Computed values

r2SCAN meta-GGA gives Ba2CaTaO6 in C2/m, #12 a conventional cell volume (20 atoms) of 308.7 Å³.
DFT-LDA gives B2 NiGa in Pm-3m, #221 a conventional cell volume (2 atoms) of 23.08 Å³.
DFT (PBEsol) gives KHS in P1 a unit cell volume of 123.5 Å³ and a number of atoms in the cell of 6.
DFT (PBEsol) predicts that KNaAg2C4N4 in P2/m, #10 has a unit-cell volume of 241.5 Å³, a number of formula units Z of 1 and a volume per atom of 20.12 Å³.
MACE-MPA-0 (machine-learned potential) gives GeSiN2O in P2_1, #4 a volume of the unit cell (Z = 2) of 132.3 Å³ and a volume per atom of 13.23 Å³.
DFT (PBEsol) gives YScAlN3 in P3m1, #156 a volume of the conventional unit cell (6 atoms) of 67.48 Å³.
r2SCAN meta-GGA gives Ba2YTaO6 in C2/m, #12 a unit-cell volume of 301.8 Å³, a number of formula units Z of 2 and a volume per atom of 15.09 Å³.
r2SCAN+U predicts that NiAl2TiO6 in R3, #146 has a unit cell volume (hexagonal axes) of 278.4 Å³ and a number of formula units Z of 3.